DFT results

vdW-DF-C09 run on tetragonal NiOsAl2 in P4/mmm finished: volume of the unit cell (Z = 1) = 51.30 Å³
LDA run on 1T'-tantalum ditelluride in C2/m finished: volume of the unit cell = 452.2 Å³, number of formula units Z = 6
PET-OMAD-S (machine-learned potential) run on orthorhombic TiAuZnSi in Pmmm finished: volume of the unit cell = 59.31 Å³, number of atoms in the cell = 4
HISS run on monoclinic Ir2Cu5 in C2/m finished: volume of the unit cell (14 atoms) = 176.3 Å³
r2SCAN+rVV10 run on triclinic Na7Al3O8 in P-1 finished: volume of the unit cell (Z = 2) = 452.9 Å³
PBEsol run on monoclinic Sc6AsS5 in C2/m finished: volume of the unit cell = 420.1 Å³, number of atoms in the cell = 24
PBEsol run on tetragonal La2Zn2PSbO2 in P4mm finished: volume of the unit cell (8 atoms) = 152.1 Å³
PET-OMat-S (machine-learned potential) run on AgAu2CuIn2 in P3m1 finished: volume of the unit cell = 111.4 Å³, number of atoms in the cell = 6
r2SCAN+rVV10 run on tetragonal lead monoxide in P42/mcm finished: volume of the unit cell = 151.2 Å³, number of atoms in the cell = 8
PBEsol run on TaNbC2 in P-3m1 finished: volume of the unit cell = 103.2 Å³, number of formula units Z = 2
r2SCAN run on monoclinic Pb6SeSTe4 in C2/m finished: volume of the unit cell = 778.5 Å³, number of formula units Z = 2
r2SCAN run on Hf4PtCd in C2/m finished: volume of the unit cell = 243.1 Å³, number of formula units Z = 2, volume per atom = 20.26 Å³
SG4 run on LiSr2AsO in P4/mmm finished: volume of the unit cell (Z = 1) = 103.7 Å³, volume per atom = 20.74 Å³
PBEsol run on B1 niobium monocarbide finished: volume of the unit cell = 88.09 Å³, number of formula units Z = 4, volume per atom = 11.01 Å³
r2SCAN+rVV10 run on hexagonal Ti3SiC4 in P-6m2 finished: volume of the unit cell = 90.86 Å³, number of formula units Z = 1, volume per atom = 11.36 Å³
MACE-MPA-0 (machine-learned potential) run on ScMnSi in P4/nmm finished: volume of the unit cell = 96.81 Å³, number of formula units Z = 2, volume per atom = 16.14 Å³